Computed values

compound	space group	theory	result
LiLuCu2As2	P-3m1	r2SCAN	highest NQR transition frequency for As 2.81 MHz
Rb2LiLaCl6	Fm-3m	r2SCAN+rVV10	highest NQR transition frequency for Cl 1.62 MHz